First-principles data

With r2SCAN, we obtain for YPdGe2 (yttrium palladium germanide) [R-3m] an optical absorption per unit volume of a small spherical particle in water between 400 and 700 nm of 14 μm²/μm³ and an optical absorption per unit volume of a small spherical particle in water between 700 and 1350 nm of 6.8 μm²/μm³.
With r2SCAN, we obtain for intermetallic SrIrPdGa2 [I-4m2] an optical absorption per unit volume of a small spherical particle in water between 400 and 700 nm of 22 μm²/μm³ and an optical absorption per unit volume of a small spherical particle in water between 700 and 1350 nm of 6.8 μm²/μm³.
With r2SCAN, we obtain for intermetallic Ir3Ga7 [Im-3m] an optical absorption per unit volume of a small spherical particle in water between 400 and 700 nm of 16 μm²/μm³ and an optical absorption per unit volume of a small spherical particle in water between 700 and 1350 nm of 8.0 μm²/μm³.
Calculations on intermetallic LaPd8Pt4 [I4/mmm] with r2SCAN yield an optical absorption per unit volume of a small spherical particle in water between 400 and 700 nm of 16 μm²/μm³ and an optical absorption per unit volume of a small spherical particle in water between 700 and 1350 nm of 3.8 μm²/μm³.
Calculations on HgH2F3 [P21/m] with r2SCAN+rVV10 yield an optical absorption per unit volume of a small spherical particle in water between 400 and 700 nm of 18 μm²/μm³ and an optical absorption per unit volume of a small spherical particle in water between 700 and 1350 nm of 7.8 μm²/μm³.
With r2SCAN, we obtain for intermetallic TbPt4In [F-43m] an optical absorption per unit volume of a small spherical particle in water between 400 and 700 nm of 13 μm²/μm³ and an optical absorption per unit volume of a small spherical particle in water between 700 and 1350 nm of 4.6 μm²/μm³.
With r2SCAN, we obtain for Ba2HfVS6 (barium hafnium vanadium sulfide) [Fm-3m] an optical absorption per unit volume of a small spherical particle in water between 400 and 700 nm of 10 μm²/μm³ and an optical absorption per unit volume of a small spherical particle in water between 700 and 1350 nm of 4.8 μm²/μm³.
Calculations on RuRhGaSn [F-43m] with r2SCAN yield an optical absorption per unit volume of a small spherical particle in water between 400 and 700 nm of 16 μm²/μm³ and an optical absorption per unit volume of a small spherical particle in water between 700 and 1350 nm of 6.1 μm²/μm³.
With r2SCAN, we obtain for Mg3Rh2PdSn3 [P-62m] an optical absorption per unit volume of a small spherical particle in water between 400 and 700 nm of 16 μm²/μm³ and an optical absorption per unit volume of a small spherical particle in water between 700 and 1350 nm of 5.6 μm²/μm³.
With r2SCAN, we obtain for PrFeGe3 (praseodymium iron germanide) [I4mm] an optical absorption per unit volume of a small spherical particle in water between 400 and 700 nm of 11 μm²/μm³ and an optical absorption per unit volume of a small spherical particle in water between 700 and 1350 nm of 3.8 μm²/μm³.
With r2SCAN, we obtain for hcp magnesium [P63/mmc] an optical absorption per unit volume of a small spherical particle in water between 400 and 700 nm of 4.1 μm²/μm³ and an optical absorption per unit volume of a small spherical particle in water between 700 and 1350 nm of 0.87 μm²/μm³.
Calculations on PrPt [Cmcm] with r2SCAN yield an optical absorption per unit volume of a small spherical particle in water between 400 and 700 nm of 14 μm²/μm³ and an optical absorption per unit volume of a small spherical particle in water between 700 and 1350 nm of 9.7 μm²/μm³.
With r2SCAN, we obtain for TiRh5Zn2 [I4/mmm] an optical absorption per unit volume of a small spherical particle in water between 400 and 700 nm of 8.1 μm²/μm³ and an optical absorption per unit volume of a small spherical particle in water between 700 and 1350 nm of 2.9 μm²/μm³.
With r2SCAN, we obtain for intermetallic TiCuAu2 [Pmmn] an optical absorption per unit volume of a small spherical particle in water between 400 and 700 nm of 14 μm²/μm³ and an optical absorption per unit volume of a small spherical particle in water between 700 and 1350 nm of 5.4 μm²/μm³.
With r2SCAN, we obtain for PrSi [Pnma] an optical absorption per unit volume of a small spherical particle in water between 400 and 700 nm of 13 μm²/μm³ and an optical absorption per unit volume of a small spherical particle in water between 700 and 1350 nm of 5.6 μm²/μm³.
Calculations on intermetallic MnCoAl2 [P4/mmm] with r2SCAN yield an optical absorption per unit volume of a small spherical particle in water between 400 and 700 nm of 15 μm²/μm³ and an optical absorption per unit volume of a small spherical particle in water between 700 and 1350 nm of 5.8 μm²/μm³.
Calculations on intermetallic Mg2NiAu4 [I4/mmm] with r2SCAN yield an optical absorption per unit volume of a small spherical particle in water between 400 and 700 nm of 16 μm²/μm³ and an optical absorption per unit volume of a small spherical particle in water between 700 and 1350 nm of 3.9 μm²/μm³.
With r2SCAN, we obtain for Pd13Te3 (palladium telluride) [Fd-3m] an optical absorption per unit volume of a small spherical particle in water between 400 and 700 nm of 20 μm²/μm³ and an optical absorption per unit volume of a small spherical particle in water between 700 and 1350 nm of 5.6 μm²/μm³.
With r2SCAN, we obtain for intermetallic MgCuGa [Pnma] an optical absorption per unit volume of a small spherical particle in water between 400 and 700 nm of 12 μm²/μm³ and an optical absorption per unit volume of a small spherical particle in water between 700 and 1350 nm of 3.1 μm²/μm³.
Calculations on TaRh2Ir [P4/mmm] with r2SCAN yield an optical absorption per unit volume of a small spherical particle in water between 400 and 700 nm of 6.1 μm²/μm³ and an optical absorption per unit volume of a small spherical particle in water between 700 and 1350 nm of 3.6 μm²/μm³.
With r2SCAN, we obtain for SrAuGa2Al [Imm2] an optical absorption per unit volume of a small spherical particle in water between 400 and 700 nm of 15 μm²/μm³ and an optical absorption per unit volume of a small spherical particle in water between 700 and 1350 nm of 6.1 μm²/μm³.
Calculations on ScIrB4 (scandium iridium boride) [Pbam] with r2SCAN yield an optical absorption per unit volume of a small spherical particle in water between 400 and 700 nm of 12 μm²/μm³ and an optical absorption per unit volume of a small spherical particle in water between 700 and 1350 nm of 6.9 μm²/μm³.
With r2SCAN, we obtain for intermetallic LaPt2ZnGa [I-4m2] an optical absorption per unit volume of a small spherical particle in water between 400 and 700 nm of 21 μm²/μm³ and an optical absorption per unit volume of a small spherical particle in water between 700 and 1350 nm of 5.0 μm²/μm³.
Calculations on intermetallic Ti2Rh [I4/mmm] with r2SCAN yield an optical absorption per unit volume of a small spherical particle in water between 400 and 700 nm of 12 μm²/μm³ and an optical absorption per unit volume of a small spherical particle in water between 700 and 1350 nm of 3.8 μm²/μm³.